{"formula": "AgAlSeTe", "sg": "I212121", "xc": "PET-OMat-S (machine-learned potential)", "bulk modulus B [GPa]": 44}
{"formula": "Ge7Si9", "sg": "P1", "xc": "HSE06 + spin-orbit coupling", "ratio of electrical conductivity to relaxation time at 600 K without doping [×10¹⁸ per Ω m s]": 0.00056, "ratio of electrical conductivity to relaxation time at 900 K without doping [×10¹⁸ per Ω m s]": 0.027}